Simulation summary

monoclinic Sc<sub>2</sub>Hf<sub>2</sub>O<sub>7</sub> (#12) / r²SCAN / mean Bader charge (Sc): 2.14 e / mean Bader charge (Hf): 2.63 e / mean Bader charge (O): -1.36 e